Calculated properties

Task: estimate the DFT-r2SCAN result for VMnH4 (I41/amd).
Answer: average energy required to remove all H2 0.27 eV per molecule and theoretical weight loss on complete H2 release 3.67 %

Task: estimate the DFT-r2SCAN result for the (001) surface of BaPd2As2 (P4/mmm).
Answer: γ_surf 0.62 J/m2